## rhombohedral Ti2Zr3Pb5O15 (R3m)
r²SCAN results
remark: has imaginary modes; without LO-TO splitting
top zone-centre optical mode: 820 1/cm

## orthorhombic Al5V2Ge5 (Cmcm)
r²SCAN results
nearest-neighbour bond length d(Al–Ge): 2.56 Å
nearest-neighbour bond length d(V–Ge): 2.57 Å

## cubic DyH2(111) grown on hexagonal La(0001)
r2SCAN+rVV10 results
shortest nearest-neighbour distance across the interface: 2.46 Å
junction contact potential: -0.514 eV

## monoclinic Ir3CoTc6 (P2_1/m), neutral missing Co atom
r²SCAN results
total magnetic moment change ΔM upon vacancy formation: 1.55 Bohr magnetons

## SrNiP2O7 (P21/c)
r2SCAN+U results
formation energy from the elements: -2.62 eV atom⁻¹

## orthorhombic SnAl2O4 (Ama2), at 300 K
r²SCAN results
50% thermal conductivity accumulation frequency at 100 nm grain size: 81 1/cm
90% thermal conductivity accumulation frequency at 100 nm grain size: 358 1/cm

## monoclinic In3AgLa (C2/m)
r²SCAN results
400–700 nm absorption cross section per volume of a sphere in water in the small-particle limit: 13 μm²/μm³
700–1350 nm absorption cross section per volume of a sphere in water in the small-particle limit: 3.6 μm²/μm³

## tetragonal AlPt2Si (P4mm)
r²SCAN results
Pt 5d partial density of states at the Fermi level per eV per Pt atom: 0.18
Al 3p partial density of states at the Fermi level per eV per Al atom: 0.35
Si 3p partial density of states at the Fermi level per eV per Si atom: 0.27